Computed values

## monoclinic Sr2Mg2Cu (#15)
r2SCAN results
width of hyperbolic range: 0.00 eV
mean interband ε2 from 800 to 2500 nm: 37

## hexagonal Hf3Au2In3 (#189)
r2SCAN results
width of hyperbolic range: 0.00 eV
mean interband ε2 from 800 to 2500 nm: 43

## monoclinic Ca8CuIn2 (#12)
r2SCAN results
width of hyperbolic range: 0.00 eV
mean interband ε2 from 800 to 2500 nm: 32

## hexagonal LaAl2 (#194)
r2SCAN results
width of hyperbolic range: 0.00 eV
mean interband ε2 from 800 to 2500 nm: 43

## tetragonal Ni9RuAl2 (#123)
r2SCAN results
width of hyperbolic range: 0.00 eV
mean interband ε2 from 800 to 2500 nm: 50

## Cu5Ge2 (R3m)
r2SCAN results
width of hyperbolic range: 0.00 eV
mean interband ε2 from 800 to 2500 nm: 27

## tetragonal Ca2AuBi (#123)
r2SCAN+rVV10 results
width of hyperbolic range: 0.82 eV
mean interband ε2 from 800 to 2500 nm: 18

## orthorhombic Ta3Mo (#71)
r2SCAN results
width of hyperbolic range: 0.00 eV
mean interband ε2 from 800 to 2500 nm: 37

## rhombohedral BaAu2In (#166)
r2SCAN results
width of hyperbolic range: 0.00 eV
mean interband ε2 from 800 to 2500 nm: 22

## Y3Se4 (C2/m)
r2SCAN+rVV10 results
width of hyperbolic range: 0.08 eV
mean interband ε2 from 800 to 2500 nm: 2.5

## monoclinic Sr2In3Bi2 (#12)
r2SCAN+rVV10 results
width of hyperbolic range: 0.00 eV
mean interband ε2 from 800 to 2500 nm: 33

## TaPdAl (I4mm)
r2SCAN results
width of hyperbolic range: 0.00 eV
mean interband ε2 from 800 to 2500 nm: 29

## VRh2Pt (P4/mmm)
r2SCAN results
width of hyperbolic range: 0.00 eV
mean interband ε2 from 800 to 2500 nm: 66

## rhombohedral La2Cu15Ag2 (#166)
r2SCAN results
width of hyperbolic range: 0.00 eV
mean interband ε2 from 800 to 2500 nm: 61

## La2Ni4InSn3 (P-4m2)
r2SCAN results
width of hyperbolic range: 0.00 eV
mean interband ε2 from 800 to 2500 nm: 24

## orthorhombic Sr3Mg4Pt4 (#71)
r2SCAN results
width of hyperbolic range: 0.00 eV
mean interband ε2 from 800 to 2500 nm: 31

## orthorhombic Fe4Zn (#69)
r2SCAN results
width of hyperbolic range: 0.00 eV
mean interband ε2 from 800 to 2500 nm: 27

## orthorhombic CaSc5Ag6 (#71)
r2SCAN results
width of hyperbolic range: 0.00 eV
mean interband ε2 from 800 to 2500 nm: 16

## hexagonal LaHfPd4Al2 (#187)
r2SCAN results
width of hyperbolic range: 0.00 eV
mean interband ε2 from 800 to 2500 nm: 28

## tetragonal Y2Au2Zn (#127)
r2SCAN results
width of hyperbolic range: 0.00 eV
mean interband ε2 from 800 to 2500 nm: 34

## Ca2PdPt3Ga4 (P-4m2)
r2SCAN results
width of hyperbolic range: 0.00 eV
mean interband ε2 from 800 to 2500 nm: 51

## hexagonal ErRh3B2 (#191)
r2SCAN results
width of hyperbolic range: 0.00 eV
mean interband ε2 from 800 to 2500 nm: 32

## Zr6AlSn2 (P-62m)
r2SCAN results
width of hyperbolic range: 0.00 eV
mean interband ε2 from 800 to 2500 nm: 29

## tetragonal CaMg2Pt2 (#127)
r2SCAN results
width of hyperbolic range: 0.00 eV
mean interband ε2 from 800 to 2500 nm: 26